Simulation summary

## Rb2Zn3Se4 (rubidium zinc selenide) (Ibam)
r²SCAN+rVV10 results
volume: 26.3 A^3/atom

## Sr2CoO4 (I4/mmm), double counting: following, bands: pbesol, kelvin: 600
PBEsol+DMFT at 600 K with no U on the anions results
minimum of the magnetic-ion character at the VBM and at the CBM (DMFT, 0 if gapless or if the gap is set by a wide band): 0.00 %

## CaFeSiO5 (C2/c)
r²SCAN+U results
splitting between the top valence band and the next same-spin band: 0.01 eV

## AgTeF6 (P-31c)
r2SCAN meta-GGA results
electronic density of states N(EF) with SO coupling: 0.24 per eV per atom